First-principles data

According to r²SCAN+rVV10, monoclinic DyCeTl2Se4 (P2/m, No. 10) has a total magnetic moment without the Dy 4f contribution of 0.00 μB per formula unit.